Calculated properties

formula & symmetry & system & functional & remark & surface energy σ [J/m2] \\
\hline
Bi8SiF6(100) slab & C2/c & - & r²SCAN & - & 0.2 \\
NaAcS2 (sodium actinium sulfide) & I41/amd & (101) surface & r2SCAN+rVV10 & - & 0.6 \\
Fe11Si (iron silicide) & Cmmm & (010) surface, 17.7 Å film & MACE-MPA-0 (machine-learned potential) & - & 2.5 \\
SrCuO2 & Cmcm & (010) surface, ending in O over Sr & r²SCAN & - & 0.7 \\
rubidium peroxide (Rb2O2) & Immm & (011) surface, Rb termination above O & r²SCAN & The ionisation energy lies outside the usual range, so it may be wrong & 0.2 \\
cobalt oxyhydroxide (CoO(OH)) & R3m & (01-18) surface, no spin & r2SCAN+rVV10 & may be polar & 1.5 \\
Rb3Pt4Tl4 & I-43m & (110) surface & RPBE & - & 0.1 \\
CsAu2F7 (cesium gold fluoride) & C2/c & (001) surface, 6.3 Å film & HSE06 & - & 0.1 \\
ordered KTe0.5S1.5(012) slab & P21/c & - & r²SCAN & - & 0.2 \\
intermetallic V7Co(100) slab & I4/mmm & 6.2 Å film & HSE12s & doubtful: it includes the strain energy of another functional's geometry & 3.1 \\
BaIrGa2 & R-3m & (10-10) surface, 12.3 Å film & HISS & doubtful: it includes the strain energy of another functional's geometry & 1.1 \\
intermetallic DyCoSn(001) slab & Pnma & Dy termination above Sn & r²SCAN & - & 1.6 \\
intermetallic Tm2RuAl(103) slab & P4/mmm & - & r²SCAN & - & 1.5 \\
RbTlCdSe2 (rubidium thallium cadmium selenide) & C2/m & (010) surface, 4.4 Å film & PBEsol+D3(BJ) & doubtful: it includes the strain energy of another functional's geometry & 0.5 \\
Mg2Sc3CrS8 (magnesium scandium chromium sulfide) & R-3m & (12-32) surface & r²SCAN & may be polar & 0.9 \\
AgCu2NbTe4 & P-42m & (111) surface & r²SCAN & may be polar & 0.5 \\
La3InTe2 (lanthanum indium telluride) & Immm & (011) surface, a half layer of La termination above Te, La and In & r2SCAN+rVV10 & - & 1.0 \\
rock-salt scandium monoselenide(100) slab & - & ScSe termination above ScSe & r²SCAN & - & 0.4 \\
Pt2HfSi (platinum hafnium silicide) & Pnma & (101) surface & r²SCAN & - & 2.0 \\
ordered K0.5Na1.5Ga2Te3(021) slab & C2/m & - & r2SCAN+rVV10 & - & 0.4 \\
Ti5Al2CN2(01-15) slab & R3m & - & r²SCAN & - & 2.1 \\
LiBe2InTe4 (lithium beryllium indium telluride) & I-4 & (110) surface & r2SCAN+rVV10 & perhaps lowered by a distortion & 0.7 \\
intermetallic VTc2Ga(331) slab & Fm-3m & - & r2SCAN+rVV10 & - & 2.9 \\
NdYbS3 (neodymium ytterbium sulfide) & Cmcm & (100) surface, NdYbS3 termination above NdYbS3 & r²SCAN & - & 1.1 \\